Calculations on GdNi₄Al in Cmmm with r2SCAN yield a volume of the conventional unit cell (12 atoms) of 167.4 Å³.
With PET-OMat-S (machine-learned potential), we obtain for Pt₇Rh₃ in P3m1 a volume of the conventional unit cell of 152.6 Å³, a number of formula units Z of 1 and a volume per atom of 15.26 Å³.
With r2SCAN, we obtain for Na₃U₃SnS₈ in R3̄m a volume of the conventional unit cell (hexagonal axes, Z = 3) of 1125 Å³.
With optB88-vdW, we obtain for rocksalt KBr in Fm3̄m a volume of the conventional unit cell of 280.8 Å³ and a number of formula units Z of 4.
With r2SCAN+U+rVV10, we obtain for CrOCl in Pmmn a volume of the conventional unit cell of 94.86 Å³ and a number of atoms in the cell of 6.
With r2SCAN, we obtain for ZrC in P6₃/mmc a volume of the conventional unit cell of 107.9 Å³, a number of formula units Z of 4 and a volume per atom of 13.49 Å³.
Calculations on CsRbO in R3̄m with r2SCAN+rVV10 yield a volume of the conventional unit cell (hexagonal axes, 18 atoms) of 522.2 Å³.
With r2SCAN+U, we obtain for CaNiMoO₆ in P1̄ a volume of the conventional unit cell of 897.8 Å³ and a number of atoms in the cell of 72.
Calculations on Fe5WSi4 in P4/mmm with r2SCAN yield a volume of the conventional unit cell of 106.6 Å³, a number of atoms in the cell of 10 and a volume per atom of 10.66 Å³.
Calculations on CsAuS in Cmcm with r2SCAN+rVV10 yield a volume of the conventional unit cell of 387.0 Å³ and a number of atoms in the cell of 12.
With PBEsol, we obtain for BaZn in Pnma (remark: doubtful) a volume of the conventional unit cell (8 atoms) of 264.8 Å³.
With LDA, we obtain for In₄P₂AsSb in P3m1 a volume of the conventional unit cell of 221.4 Å³ and a number of formula units Z of 1.
With PBEsol, we obtain for LaAu₂In₂ in I4/mmm a volume of the conventional unit cell of 234.0 Å³ and a number of formula units Z of 2.
With r2SCAN, we obtain for Y3Sc3Al2N8 in R3m a volume of the conventional unit cell (hexagonal axes, Z = 3) of 566.5 Å³.
Calculations on MgRu6Si5 in Immm with r2SCAN yield a volume of the conventional unit cell (Z = 2) of 301.2 Å³ and a volume per atom of 12.55 Å³.
With r2SCAN+U, we obtain for Fe₂O₃ in C2/c a volume of the conventional unit cell (Z = 16) of 874.4 Å³ and a volume per atom of 10.93 Å³.